Calculations on monoclinic FeCoS4 [P21/c] with DFT-r2SCAN yield an elastic modulus c44 of 97.4 GPa, an elastic modulus c55 of 89.3 GPa, an elastic modulus c66 of 82.1 GPa, an elastic modulus c15 of -11.8 GPa, an elastic modulus c25 of -12.0 GPa and an elastic modulus c35 of 20.3 GPa. With DFT-r2SCAN, we obtain for YPd9Al2 [P4/mmm] a formation energy from the elements of -0.69 eV atom⁻¹.